{"compound": "AlBN₂", "space_group": "P3m1", "method": "PBEsol+D3", "unit cell volume (Z = 1) [Å³]": 32.70, "volume per atom [Å³]": 8.175}
{"compound": "Sn₂Hf₂O", "space_group": "P-3m1", "method": "hybrid DFT (HSE06)", "volume of the conventional unit cell [Å³]": 99.70, "number of formula units Z": 1, "volume per atom [Å³]": 19.94}
{"compound": "BaMgCo4O7", "space_group": "Imm2", "method": "r2SCAN+U", "unit cell volume [Å³]": 326.0, "number of formula units Z": 2}
{"compound": "RhTl₂LiCl₆", "space_group": "P-3m1", "method": "r2SCAN+rVV10", "unit-cell volume [Å³]": 236.8, "number of formula units Z": 1}
{"compound": "Na₄I₃Br", "space_group": "Pm-3m", "method": "DFT (LDA)", "cell volume [Å³]": 233.4, "number of atoms in the cell": 8}
{"compound": "GaHf₈N₄", "space_group": "I4/m", "method": "DFT-PBEsol", "unit cell volume (Z = 2) [Å³]": 392.2}
{"compound": "AgPdZn₃", "space_group": "C2/c", "method": "DFT-PBEsol", "cell volume [Å³]": 288.2, "number of atoms in the cell": 20, "volume per atom [Å³]": 14.41}
{"compound": "chalcopyrite-type BeSiP₂", "method": "GAM", "unit cell volume (16 atoms) [Å³]": 265.8, "volume per atom [Å³]": 16.61}
{"compound": "Ni₃Co₃FeMn", "space_group": "P4mm", "method": "MACE-MPA-0 (machine-learned potential)", "unit-cell volume [Å³]": 90.91, "number of atoms in the cell": 8, "volume per atom [Å³]": 11.36}
{"compound": "Sr2LaTe3", "space_group": "P-3m1", "method": "r2SCAN+rVV10", "unit cell volume [Å³]": 213.7, "number of formula units Z": 1}
{"compound": "face-centered cubic platinum", "method": "DFT (r2SCAN)", "unit-cell volume [Å³]": 61.17, "number of atoms in the cell": 4, "volume per atom [Å³]": 15.29}
{"compound": "Ti₃Zn₂O₈", "space_group": "P31c", "method": "r2SCANh", "cell volume V (26 atoms) [Å³]": 282.4}
{"compound": "EuCaOTe", "space_group": "P4/nmm", "method": "DFT (r2SCAN)", "unit cell volume (Z = 2) [Å³]": 192.9}
{"compound": "NiZn2Cu5", "space_group": "Pmmm", "method": "SG4", "unit-cell volume (Z = 1) [Å³]": 93.58}
{"compound": "hausmannite (manganese(II,III) oxide)", "method": "AM05", "cell volume (28 atoms) [Å³]": 303.0}
{"compound": "Ce2ZrO6", "space_group": "P-3m1", "method": "SevenNet-0 (machine-learned potential)", "cell volume [Å³]": 115.5, "number of formula units Z": 1}